Calculated properties

mercury zinc sulfide (HgZn3S4) in Pmn21, No. 31 / r²SCAN + spin-orbit coupling / undoped electrical conductivity over relaxation time at 900 K 0.00010 ×10¹⁸ per Ω m s
yttrium bismuth oxide (YBiO4) in P21/c, No. 14 / r²SCAN + spin-orbit coupling (remark: The undoped crystal's own electrons and holes change the coefficient by 10 μV/K or more up to 10¹⁸ per cm³ at 900 K, and the second set's often at heavier doping and lower temperature too. Those values hang on the gap, and on giving electrons and holes the same relaxation time. r2SCAN usually makes a gap too narrow. HSE06 gives these bands a gap of 2.29 eV; The holes are so heavy that they may hop rather than move in bands, which the calculation assumes) / undoped electrical conductivity over relaxation time at 900 K 0.0020 ×10¹⁸ per Ω m s
intermetallic Rb2LiAlBi2 in Ibam, No. 72 / HSE06 + spin-orbit coupling / intrinsic c-axis conductivity normalised by the relaxation time τ at 300 K 3.4e-05 ×10¹⁸ per Ω m s / intrinsic c-axis conductivity normalised by the relaxation time τ at 600 K 0.018 ×10¹⁸ per Ω m s / intrinsic c-axis conductivity normalised by the relaxation time τ at 900 K 0.20 ×10¹⁸ per Ω m s
magnesium cadmium telluride (MgCd3Te4) in I-42m, No. 121 / r²SCAN + spin-orbit coupling / undoped electrical conductivity over relaxation time at 900 K 0.00067 ×10¹⁸ per Ω m s
barium silver silicide (Ba2AgSi3) in Fddd, No. 70 / r²SCAN + spin-orbit coupling (remark: The undoped crystal's own electrons and holes change the coefficient by 10 μV/K or more up to 10¹⁹ per cm³ at 300 K, up to 10²⁰ at 600 K and up to 10²¹ at 900 K, and the second set's often at heavier doping and lower temperature too. Those values, of which some even have their sign reversed, hang on the gap, and on giving electrons and holes the same relaxation time. r2SCAN usually makes a gap too narrow) / undoped electrical conductivity over relaxation time at 300 K 0.54 ×10¹⁸ per Ω m s / undoped electrical conductivity over relaxation time at 600 K 3.4 ×10¹⁸ per Ω m s / undoped electrical conductivity over relaxation time at 900 K 7.7 ×10¹⁸ per Ω m s
hexagonal WO3 in P6/mmm, No. 191 / HSE06 + spin-orbit coupling / σa/τ (undoped, 900 K) 0.00040 ×10¹⁸ per Ω m s / intrinsic c-axis conductivity normalised by the relaxation time τ at 900 K 0.0012 ×10¹⁸ per Ω m s
half-Heusler SnIrNb / HSE06 + spin-orbit coupling / undoped electrical conductivity over relaxation time at 900 K 0.0087 ×10¹⁸ per Ω m s
Al2SbP in I-42d, No. 122 / r²SCAN + spin-orbit coupling / σa/τ (undoped, 900 K) 0.0014 ×10¹⁸ per Ω m s / intrinsic c-axis conductivity normalised by the relaxation time τ at 900 K 0.0011 ×10¹⁸ per Ω m s